First-principles data

With PBE, we obtain for LiBaSrAlO₄ (Cmc2₁, #36) a magnetic moment per formula unit of 0.00 μB.
With r2SCAN, we obtain for GeSbI₂ (P3m1, #156) a magnetic moment per formula unit of 0.00 μB.
With PBEsol, we obtain for MnRu₂Zn (Fm3̄m, #225) (remark: not the ground state) a magnetic moment per formula unit of 2.03 μB.
With HSE06, we obtain for LuDyO₄ (Cm, #8) (remark: another spin order may be lower) a magnetic moment per formula unit of 5.00 μB.